When Cu2IrY6 (space group Immm) is calculated with DFT-r2SCAN, the mean Bader effective charge Q_B of Y is 1.17 e, the mean Bader effective charge Q_B of Ir is -3.26 e and the mean Bader effective charge Q_B of Cu is -1.71 e. When FeRuRhSn (space group F-43m) is calculated with DFT-r2SCAN, the mean Bader effective charge Q_B of Fe is 0.68 e, the mean Bader effective charge Q_B of Ru is -0.60 e, the mean Bader effective charge Q_B of Rh is -0.73 e and the mean Bader effective charge Q_B of Sn is 0.65 e. We ran DFT-r2SCAN on IrLi3F7 (space group Cm) and found that its mean Bader effective charge Q_B of Li is 0.92 e, its mean Bader effective charge Q_B of Ir is 2.19 e and its mean Bader effective charge Q_B of F is -0.71 e. When AuTe2F (space group Cm) is calculated with r2SCAN+rVV10, the mean Bader effective charge Q_B of Au is -0.17 e, the mean Bader effective charge Q_B of Te is 0.46 e and the mean Bader effective charge Q_B of F is -0.75 e.